First-principles data

Calculations on ReSbO6 [P21/m] with r2SCAN yield a m$_e$* along b of 1.1 m0, a m$_e$* at 12° from a of 1.6 m0 and an electron effective mass in a direction tilted 12 degrees from the perpendicular to the ab plane of 4.7 m0.

Calculations on Nb3Rh [Pm-3n] (+2% biaxial strain in the (111) plane) with PBEsol (remark: without LO-TO splitting) yield a top zone-centre optical mode of 278 cm^-1.